{"compound": "Pd(111) on WO3(010) (monoclinic tungsten trioxide structure)", "method": "r2SCAN+rVV10", "remark": "this method failed a lab check: a work of adhesion's change between two substrates", "work of separation W_sep [J m-2]": 0.620, "metal–substrate work of adhesion Wa (not exceeding 2σ_metal) [J m-2]": 0.617, "Young–Dupré contact angle [deg]": 132}
{"compound": "SrAgSCl", "space_group": "R-3m", "method": "r2SCAN with spin–orbit coupling", "VB spin splitting [meV]": 0.00, "VB spin-splitting coefficient α [eV Å]": 0.00, "spin-orbit-induced spin splitting in the conduction band [meV]": 0.00, "spin-splitting strength α in the conduction band [eV Å]": 0.00}
{"compound": "Sr2NiPt3Al4(100) surface", "space_group": "P-4m2", "system": "SrPt2Al2 termination above SrNiPtAl2 and, on the other side, SrNiPtAl2 termination above SrPt2Al2", "method": "r²SCAN", "mean surface energy γ [J m-2]": 1.13, "tensile surface stress averaged over both faces and all in-plane directions [N/m]": 1.0}
{"compound": "Zr5CN4(201) surface", "space_group": "C2/m", "method": "r²SCAN", "γ_surf [J m-2]": 1.97}
{"compound": "Pm-3m FeNi3(100) deposited on P4_2/nmc HfO2(001)", "method": "r2SCAN+rVV10 with HSE06 band edges", "remark": "this method failed a lab check: a barrier's change between two metals on one substrate", "Ec − EF at the interface [eV]": 1.70, "EF − Ev at the interface [eV]": 4.61}
{"compound": "pyrochlore lanthanum stannate", "method": "r²SCAN", "mean atomic volume [Å^3/atom]": 14.0}
{"compound": "CdGe4Si3O12", "space_group": "P6_3", "method": "HSE06", "calculated band gap [eV]": 4.73}
{"compound": "dicalcium stannide", "space_group": "P4/nmm", "method": "r²SCAN", "total magnetic moment per atom [Bohr magnetons per atom]": 0.00}
{"compound": "MgCoNi", "space_group": "Imma", "method": "r²SCAN", "E_f [eV atom⁻¹]": -0.07}
{"compound": "Ca2LaAgF8", "space_group": "I4/mmm", "method": "r²SCAN", "highest polar LO phonon frequency [cm-1]": 442}
{"compound": "LaAlO", "space_group": "P4/nmm", "system": "+1% biaxial strain in the (001) plane", "method": "r²SCAN", "DOS near EF (about ±0.2 eV) [states/eV per atom]": 0.493, "elastic strain energy [meV/atom]": 1.498, "average in-plane stress (σxx + σyy)/2 (tensile > 0) [GPa]": 1.133}
{"compound": "InGa2N3", "space_group": "Cc", "method": "r²SCAN", "energy spacing of the two uppermost valence bands [eV]": 0.00}
{"compound": "Cmcm TaB(010)/Pmc2_1 InGaN2(010) [wurtzite (10-10)] junction", "method": "r2SCAN+rVV10", "shortest interfacial contact distance [Å]": 2.00, "interface dipole (ID) [eV]": -0.13}
{"compound": "Sc2TaFe", "space_group": "P4mm", "method": "r²SCAN", "Curie temperature (Tc) [K]": 590, "MFA critical temperature Tc [K]": 735, "Curie–Weiss θ [K]": 735, "energy width of the spin-wave spectrum [meV]": 393}
{"compound": "BaCa2Au3", "space_group": "Cmmm", "method": "r²SCAN", "calculated band gap [eV]": 0.00}
{"compound": "Lu2GaSbO7", "space_group": "Imma", "method": "r²SCAN", "mean Lu Bader volume [Å3]": 11.8, "mean Ga Bader volume [Å3]": 7.2, "mean Sb Bader volume [Å3]": 8.8, "mean O Bader volume [Å3]": 12.7}
{"compound": "CuV5O12", "space_group": "C2", "method": "HSE06", "high-frequency dielectric constant ε∞": 5.37, "index of refraction": 2.32, "Δn": 0.206, "reflectance R (hν < Eg)": 0.158, "high-frequency polarizability α∞ [Å³ per formula unit]": 33.7}
{"compound": "Mg4Hg4TeSSe6", "space_group": "Cm", "method": "MACE-MPA-0 (machine-learned potential)", "modulus of rigidity (Hill average) [GPa]": 14.28, "aggregate Young's modulus Y (VRH) [GPa]": 38.24, "Poisson's ratio (Hill)": 0.338, "longitudinal wave velocity of the polycrystalline aggregate [km s⁻¹]": 3.283, "transverse acoustic velocity vT in polycrystalline form [km s⁻¹]": 1.623, "θD from the mean sound velocity [K]": 175.8}
{"compound": "PrBi2O4Br", "space_group": "P4/mmm", "system": "holes", "method": "r2SCAN with spin–orbit coupling", "Seebeck coefficient at 900 K and a carrier concentration of 1e+18 cm⁻³ [uV/K]": 750, "Seebeck coefficient at 900 K and a carrier concentration of 1e+19 cm⁻³ [uV/K]": 552, "Seebeck coefficient at 900 K and a carrier concentration of 1e+20 cm⁻³ [uV/K]": 356, "Seebeck coefficient at 900 K and a carrier concentration of 1e+21 cm⁻³ [uV/K]": 171}
{"compound": "Sr8Zn2Ga", "space_group": "C2/m", "method": "r²SCAN", "spontaneous magnetization [T]": 0.025, "spin polarization at EF [%]": -79}
{"compound": "Cu3TaTeSe3", "space_group": "R3m", "method": "r²SCAN", "high-frequency dielectric constant ε∞": 7.04, "ionic dielectric constant ε_ion": 0.27, "index of refraction": 2.65, "Δn": 0.035, "reflectance R (hν < Eg)": 0.205, "high-frequency polarizability α∞ [Å³ per formula unit]": 30.2}
{"compound": "Sc4CuS2", "space_group": "Cmcm", "method": "r²SCAN", "E_f [eV atom⁻¹]": -1.29}
{"compound": "C15 GdPt2", "method": "r²SCAN", "DOS at EF with SOC [per eV per atom]": 0.43}
{"compound": "Li2PoO3", "space_group": "Cmme", "method": "HSE06", "calculated smallest valence-to-conduction band separation at the same k-point [eV]": 4.33, "calculated band gap including spin-orbit coupling [eV]": 3.89, "calculated lowest direct bandgap including spin-orbit interaction [eV]": 3.91}
{"compound": "SrAu2GaAl", "space_group": "P4/nmm", "method": "r²SCAN", "mean atomic volume [Å^3/atom]": 21.3}
{"compound": "WRu3", "space_group": "Pmm2", "method": "r²SCAN", "real part of the dielectric function at 633 nm": -0.53, "optical dielectric constant (imaginary part, 633 nm)": 39}
{"compound": "Sr4Ag2In", "space_group": "R-3m", "method": "r²SCAN", "mean interband ε″ (800–2500 nm)": 35}
{"compound": "m-zirconium(IV) oxide", "system": "complex of a Mg-for-Zr substitution and an Al-for-Zr substitution (Mg_Zr–Al_Zr)", "method": "r²SCAN", "remark": "the host may rearrange around Al_Zr–Mg_Zr(-1)", "metastable (-1/-2) charge transition level above the VBM [eV]": 1.36}
{"compound": "Cs2Ru2OF10", "space_group": "P2/c", "method": "r²SCAN", "mean atomic volume [Å^3/atom]": 17.3}
{"compound": "MgAlF5", "space_group": "Immm", "method": "r²SCAN", "ratio of bulk modulus to shear modulus": 2.13, "longitudinal elastic wave velocity (vl) [km s⁻¹]": 7.62, "sound velocity vT (shear mode) [km s⁻¹]": 4.10, "average sound velocity [km s⁻¹]": 4.57, "T_Debye [K]": 607, "κ_min [W m-1 K-1]": 1.7}
{"compound": "Lu3C2", "space_group": "P-3m1", "method": "r2SCAN+SOC", "DOS near EF (about ±0.2 eV) [states/eV per atom]": 0.399}
{"compound": "layered perovskite neodymium dititanate", "method": "HSE06+D3", "remark": "of the electrons alone, at long wavelengths", "index of refraction": 2.17, "Δn": 0.0929}